Calculations on BaSiF6 (space group Fm-3m) with rev-vdW-DF2 yield a volume of the conventional unit cell (32 atoms) of 652.3 Å³. With PBEsol, we obtain for simple cubic Bi (space group Pm-3m) a conventional cell volume (1 atom) of 33.51 Å³.